First-principles data

We ran r2SCAN shifted to the HSE06 gap on monoclinic strontium scandate (SrSc2O4) in C2/c, No. 15 and found that its refractive index n along [010] at λ = 589 nm is 1.95, its refractive index at 31° from [001] at a wavelength of 589 nm is 1.96 and its refractive index for 589 nm light polarised at an angle of 31° to the a-axis is 1.97. When trigonal Ba3Tb2IrO9 in P-3m1, No. 164 is calculated with r2SCAN shifted to the HSE06 gap, the n_⊥c (λ = 589 nm) is 2.77 and the c-axis refractive index at 589 nm is 2.51. When hexagonal RaGeTeO6 in P-6c2, No. 188 is calculated with r2SCAN shifted to the HSE06 gap, the n_⊥c (λ = 589 nm) is 1.83 and the c-axis refractive index at 589 nm is 1.81. We ran r2SCAN+rVV10 shifted to the HSE06 gap on monoclinic Rb3NdAc2S6 in C2/m, No. 12 and found that its index of refraction at 589 nm for light polarized perpendicular to the ab-plane is 2.10, its refractive index n along [010] at λ = 589 nm is 2.22 and its refractive index n_a at 589 nm is 2.22.